With r²SCAN+rVV10, we obtain for TlOsBr6 (C2/c) a net magnetic moment of 0.0 μB/atom.
Calculations on ordered GaSb0.75P0.25 (I-42m) with r²SCAN+rVV10 yield a net magnetic moment of 0.0 μB/atom.
Calculations on CoSn4 (I41/acd) with r2SCAN yield a net magnetic moment of 0.0 μB/atom.
Calculations on LuBiRu2O7 (Imma) with r2SCAN yield a net magnetic moment of 0.0 μB/atom.
With r²SCANh, we obtain for alpha-bismuth niobate a net magnetic moment of 0.0 μB/atom.
Calculations on quartz-type aluminum arsenate with r2SCAN yield a net magnetic moment of 0.0 μB/atom.
With r2SCAN, we obtain for neptunium tribromide (NpBr3) (P63/m) a net magnetic moment of 1.0 μB/atom.
With r²SCAN+rVV10, we obtain for Ra3SnSi3Se (Cc) a net magnetic moment of 0.0 μB/atom.
With r²SCAN+U+rVV10, we obtain for KHg2FeCl8 (P-1) a net magnetic moment of 0.0 μB/atom.
Calculations on MoOF (P3m1) with r²SCAN+U+rVV10 yield a net magnetic moment of 0.0 μB/atom.
Calculations on YMo2N3 (Cmcm) with r2SCAN yield a net magnetic moment of 0.0 μB/atom.
With r2SCAN, we obtain for Y3Sc2 (C2/c) a net magnetic moment of 0.7 μB/atom.
With LDA, we obtain for Ruddlesden–Popper Sr3V2O7 a net magnetic moment of 0.0 μB/atom.
With HSE06, we obtain for ordered Hf0.25Ti0.75O2 (Ia-3) a net magnetic moment of 0.0 μB/atom.
With r²SCAN+U, we obtain for CoMn(PO4)2 (P21/m) a net magnetic moment of 0.0 μB/atom.
With HSE06, we obtain for AgAu3Sc4O8 (R-3m) a net magnetic moment of 0.0 μB/atom.
With r²SCAN+rVV10, we obtain for La3MnGaSe7 (P63) a net magnetic moment of 0.0 μB/atom.
With r2SCAN, we obtain for AgAl31O48 (R3) (remark: the magnetic order is undecided) a net magnetic moment of 0.0 μB/atom.
Calculations on CrPd9Sb2 (P4/mmm) with r2SCAN yield a net magnetic moment of 0.0 μB/atom.
Calculations on MoNiP2 (P63/mmc) with r2SCAN yield a net magnetic moment of 0.0 μB/atom.
With PBEsol+SOC, we obtain for Zn2GeVAs4 (I-42m) (remark: not the ground state) a net magnetic moment of 0.1 μB/atom.
With SCAN, we obtain for copper metaborate (CuB2O4) (C2/c) (remark: not the ground state) a net magnetic moment of 0.1 μB/atom.
With r²SCAN+U, we obtain for CsNpCl6 (R-3m) a net magnetic moment of 0.0 μB/atom.
With r²SCAN+D4, we obtain for C3H8S2 (P21/c) a net magnetic moment of 0.0 μB/atom.